Computed values

| Compound | Space group | Case | Method | Remark | Result | observed |
|---|---|---|---|---|---|---|
| Cu2 O11 Pa4 | No. 20 | - | r2SCAN+U | - | density ρ 7.47 g/cm3 | - |
| glassy Si–Ca–O–N (33.3 at.% Si, 9.4 at.% Ca, 20.1 at.% O and 37.3 at.% N) | - | - | r2SCAN+rVV10 | a learned potential made the glass | density ρ 2.881 g/cm3; modulus of elasticity in tension 139.988 GPa; mean number of nearest neighbours around a cation 4.436; average distance between bonded atoms 1.946 Å; energy of formation from the elements -1.803 eV/atom | - |
| glassy GeSiSbS (atomic ratio Ge:Si:Sb:S = 50:6:14:30) | - | - | r2SCAN+rVV10 | a learned potential made the glass | density ρ 4.30 g/cm3 | - |
| glassy Ta–Si–Ti–O (19 at.% Ta, 7.2 at.% Si, 3.9 at.% Ti and 69.8 at.% O) | - | - | r2SCAN+rVV10 | a learned potential made the glass | density ρ 5.88 g/cm3 | - |
| In1 Ti3 | No. 139 | spin polarisation off | r2SCAN | - | density ρ 5.96 g/cm3; E$_{coh}$ 4.29 eV/atom; Fermi-level density of states 0.73 per eV per atom | - |
| Co1 Fe1 N4 Sr4 | No. 8 | - | r2SCAN | - | density ρ 4.79 g/cm3; formation energy ΔE$_{cp}$ relative to the most competing phases 50 meV/atom; E$_{coh}$ 4.26 eV/atom | - |
| K2NiF4-type dicalcium silicate | - | - | r2SCAN | - | density ρ 3.87 g/cm3; formation energy ΔE$_{cp}$ relative to the most competing phases 157 meV/atom; E$_{coh}$ 6.04 eV/atom | Ca2SiO4 (phase not stated): density 3.28 g/cm³ (293 K) |
| Co7 Cr3 Ga6 | No. 115 | - | r2SCAN | - | density ρ 8.64 g/cm3; E$_{coh}$ 3.89 eV/atom; Fermi-level density of states 0.51 per eV per atom | - |
| Co3 Cr1 Hf2 | No. 166 | - | r2SCAN | - | density ρ 11.4 g/cm3 | - |
| melilite-type Ca$_2$ZnSi$_2$O$_7$ | - | - | r2SCAN+rVV10 | - | density ρ 3.46 g/cm3; formation energy ΔE$_{cp}$ relative to the most competing phases 5 meV/atom; E$_{coh}$ 6.01 eV/atom | density 3.4 g/cm³ (hardystonite, natural mineral, from specific gravity) |
| CuAlO2 | Pna21 | - | r2SCAN | - | density ρ 4.63 g/cm3; E$_{coh}$ 5.38 eV/atom | CuAlO2 (delafossite, R-3m): density 5.06 g/cm³ |
| Gd3 Mo1 O7 | No. 62 | - | r2SCAN+U | - | density ρ 7.59 g/cm3 | - |
| Cd2SeS | Pna21 | - | r2SCAN | - | density ρ 5.15 g/cm3; formation energy ΔE$_{cp}$ relative to the most competing phases 2 meV/atom; E$_{coh}$ 2.69 eV/atom | - |
| As2 Eu1 Sr1 | No. 189 | - | r2SCAN+rVV10 | - | density ρ 5.52 g/cm3; formation energy ΔE$_{cp}$ relative to the most competing phases 9 meV/atom; E$_{coh}$ 3.94 eV/atom; Fermi-level density of states 0.69 per eV per atom | - |
| C5 Cu1 | No. 65 | - | r2SCAN+rVV10 | - | density ρ 2.57 g/cm3; formation energy ΔE$_{cp}$ relative to the most competing phases 295 meV/atom; E$_{coh}$ 6.82 eV/atom; Fermi-level density of states 0.10 per eV per atom | - |
| TlZnInI2Br4 | C2 | - | r2SCAN | - | density ρ 4.972 g/cm3; mean nearest-neighbour (NN) spacing 2.762 Å; cell length a 7.124 Å; unit cell dimension b 12.05 Å; c 7.469 Å; β (conventional cell) 93.67 degrees | - |
| amorphous Hf56Y44 oxide | - | - | r2SCAN+rVV10 | a learned potential made the glass | density ρ 7.691 g/cm3; modulus of elasticity in tension 130.186 GPa; mean number of nearest neighbours around a cation 6.450; average distance between bonded atoms 2.195 Å; energy of formation from the elements -3.801 eV/atom | - |
| Lu4 O14 Sn3 Ti1 | No. 166 | - | r2SCAN | - | density ρ 8.25 g/cm3; formation energy ΔE$_{cp}$ relative to the most competing phases 9 meV/atom; E$_{coh}$ 6.24 eV/atom | - |
| amorphous Hf93Al7 oxide | - | - | r2SCAN+rVV10 | a learned potential made the glass | density ρ 9.24 g/cm3 | - |
| Ni2 Pd2 Pt1 | No. 139 | - | r2SCAN | - | density ρ 12.99 g/cm3; formation energy ΔE$_{cp}$ relative to the most competing phases 7 meV/atom; E$_{coh}$ 4.70 eV/atom; Fermi-level density of states 0.94 per eV per atom | - |
| Cu4 P3 Y1 | No. 129 | - | r2SCAN | - | density ρ 6.20 g/cm3; formation energy ΔE$_{cp}$ relative to the most competing phases 61 meV/atom; E$_{coh}$ 4.24 eV/atom; Fermi-level density of states 0.14 per eV per atom | - |
| Ag5 F4 S1 | No. 87 | - | r2SCAN | - | density ρ 7.08 g/cm3 | - |
| Cu7 Mg1 O20 Y8 | No. 1 | - | r2SCAN | - | density ρ 5.28 g/cm3 | - |
| B2 Ba1 Rh2 | No. 139 | - | r2SCANh | - | density ρ 6.95 g/cm3; formation energy ΔE$_{cp}$ relative to the most competing phases -46 meV/atom | - |
| ordered Mg$_{0.25}$Zn$_{0.75}$O | No. 8 | - | r2SCAN | - | density ρ 5.00 g/cm3; formation energy ΔE$_{cp}$ relative to the most competing phases 25 meV/atom; E$_{coh}$ 4.13 eV/atom | - |
| Ag3 Sn1 Te3 | No. 148 | - | r2SCAN+rVV10 | - | density ρ 7.27 g/cm3; formation energy ΔE$_{cp}$ relative to the most competing phases 45 meV/atom; E$_{coh}$ 3.04 eV/atom; Fermi-level density of states 0.25 per eV per atom | - |
| PtGeIr2S4 | Cc | - | r2SCAN | - | density ρ 9.78 g/cm3; formation energy ΔE$_{cp}$ relative to the most competing phases 86 meV/atom; E$_{coh}$ 4.94 eV/atom | - |
| Hf1 N4 Ti2 | No. 12 | - | r2SCAN | - | density ρ 7.60 g/cm3; formation energy ΔE$_{cp}$ relative to the most competing phases 40 meV/atom; E$_{coh}$ 6.71 eV/atom; Fermi-level density of states 0.07 per eV per atom | - |
| silver zinc tin sulfide | No. 121 | - | r2SCAN+rVV10 | - | density ρ 4.86 g/cm3; formation energy ΔE$_{cp}$ relative to the most competing phases 27 meV/atom; E$_{coh}$ 3.44 eV/atom | Ag2ZnSnS4 (pirquitasite, I-4): density 4.822 g/cm³ (calculated from X-ray cell, X-ray diffraction) |
| brannerite UTi$_2$O$_6$ | - | - | r2SCAN+U | - | density ρ 6.30 g/cm3 | density 6.36 g/cm³ (brannerite, single crystal, X-ray density) |
| Sm2Zr2O7 | Fd-3m | - | r2SCAN | - | density ρ 6.60 g/cm3; formation energy ΔE$_{cp}$ relative to the most competing phases 0 meV/atom | density 6490 kg/m³ |
| clathrate-II CsNa$_2$Si$_{17}$ | - | - | r2SCAN | - | density ρ 2.71 g/cm3; formation energy ΔE$_{cp}$ relative to the most competing phases -19 meV/atom; E$_{coh}$ 4.16 eV/atom; Fermi-level density of states 0.26 per eV per atom | - |